First-principles data

When a random solid solution of Sr(O$_{1-x}$N$_{x}$)$_{2}$ (x = 0.25) (I4/mmm) is calculated with r²SCAN, the average sphere-integrated spin moment magnitude per N atom is 0.27 μB.